When tetragonal LuCr$_4$C$_4$ (lutetium chromium carbide) (space group I4/m, #87) is calculated with r²SCAN, the unit-cell volume is 190.0 Å³ and the number of formula units Z is 2.